Simulation summary

Crystal & Space group & Method & Result \\
\hline
tetragonal TiCoIr2 & P4mm & PW91 & computed band-gap energy 0.00 eV \\
tetragonal KB5C & P4/nmm & r2SCAN, of the electrons alone, at long wavelengths & optical refractive index 2.397; birefringence 0.055 \\
Sr2ErRuO6 double perovskite & - & DFT (PBE) & volumetric mass density 6.50 g cm⁻³; energy above the convex hull of competing phases -16 meV/atom \\
MnN2 & C222 & r2SCAN meta-GGA & cell volume per atom 13.1 Å3/atom \\
FeZrOF5 & Pmc21 & DFT (PBE) & max. atomic moment 3.21 μ_B; net magnetization 0.00 T; energy of the lowest non-ferromagnetic order relative to the ferromagnetic state -577 meV per magnetic atom \\
tetragonal calcium silicon nitride (CaSiN2) & P41212 & r2SCAN meta-GGA & volumetric mass density 3.22 g cm⁻³; energy above the convex hull of competing phases 14 meV/atom; cohesive energy (E_coh) 5.50 eV per atom \\
monoclinic Na2LaBiTe4 & C2 & r2SCAN+rVV10 & heat of formation -1.12 eV per atom \\
alpha-titanium aluminum carbide 312 & - & r2SCAN meta-GGA & magnetic moment per atom 0.00 Bohr magnetons per atom \\
trigonal KCaBiI6 & P312 & vdW-DF-cx & cell volume per atom 42.8 Å3/atom \\
orthorhombic PtSiS & Pmn21 & HSE06 hybrid DFT & computed lowest direct bandgap 2.32 eV \\
orthorhombic actinium triiodide (AcI3) & Cmcm & r2SCAN+rVV10 & cell volume per atom 41.2 Å3/atom \\
monoclinic ZnAl2SiN4 & Pm & DFT (PBE) & mh* (harmonic average over directions) 0.960 mₑ \\